DFT results

* IrO2 (space group P42/mnm): LDA frequency of the lowest Γ-point optical mode (negative values denote imaginary frequencies) 154.7 cm⁻¹
* HfN (space group P63/mmc): PBEsol frequency of the lowest Γ-point optical mode (negative values denote imaginary frequencies) 129.3 cm⁻¹, 300 K lattice-scattering resistivity in the basal plane 25.15 uOhm cm, phonon-limited resistivity along the c axis at 300 K 7.072 uOhm cm, λe-ph 0.356, 300 K electron mean free path 10.10 nm [experiment: HfN (cubic, Fm-3m): resistivity 33 μΩ cm (298 K); HfN (rock-salt, Fm-3m): resistivity 33 μΩ cm (bulk, approximate)]
* SnCl4 (space group C2/c): PBE+D3(BJ) frequency of the lowest Γ-point optical mode (negative values denote imaginary frequencies) 53.79 cm⁻¹, orientationally averaged electronic relative permittivity εr,∞ 3.451, directionally averaged long-wavelength refractive index 1.858
* AuCu3-type In₃Sc (space group Pm3̄m): PBE frequency of the lowest Γ-point optical mode (negative values denote imaginary frequencies) 85.66 cm⁻¹
* hexagonal LiO (space group P63/mmc), at 3 GPa: PBEsol frequency of the lowest Γ-point optical mode (negative values denote imaginary frequencies) 142.2 cm⁻¹, directionally averaged lattice thermal conductivity κL at 300 K 7.927 W/mK, in-plane (⊥ c) lattice thermal conductivity at 300 K 8.804 W/mK, lattice thermal conductivity κL along c at 300 K 6.173 W/mK, κl,avg (300 K, no isotope scattering) 8.012 W/mK
* gamma-molybdenum monocarbide, at 10 gigapascals: PBE frequency of the lowest Γ-point optical mode (negative values denote imaginary frequencies) 556.7 cm⁻¹
* W₃Nb (space group P4/mmm): r²SCAN frequency of the lowest Γ-point optical mode (negative values denote imaginary frequencies) 151.1 cm⁻¹
* rutile germanium dioxide: PBE frequency of the lowest Γ-point optical mode (negative values denote imaginary frequencies) 147.1 cm⁻¹